Calculated properties

GaV2C (P63/mmc), Hf_Ga, 1 out of 8 by HISS -> mean density of states in a window of roughly ±0.4 eV centred on EF 0.371 states/eV per atom
Mo5CrTa4C4N6 (P3m1), widely separated impurity pair by optB88-vdW -> mean density of states in a window of roughly ±0.4 eV centred on EF 0.276 states/eV per atom
In3Sc3Sb2Se4 (P-1) by TM -> mean density of states in a window of roughly ±0.4 eV centred on EF 0.188 states/eV per atom
U2Ru2Sn (P4/mbm), Pb substituting for Sn, 1 in 6 by HSE06 -> mean density of states in a window of roughly ±0.4 eV centred on EF 0.781 states/eV per atom